KAgScCl5 (C2/c, #15) / r2SCAN+rVV10 / mean net atomic charge of K from Bader analysis: 0.88 e / mean net atomic charge of Ag from Bader analysis: 0.61 e / mean net atomic charge of Sc from Bader analysis: 2.02 e / mean net atomic charge of Cl from Bader analysis: -0.70 e
CaMgB12 (P4/mmm, #123) / DFT (r2SCAN) / mean net atomic charge of Ca from Bader analysis: 1.58 e / mean net atomic charge of Mg from Bader analysis: 1.78 e / mean net atomic charge of B from Bader analysis: -0.28 e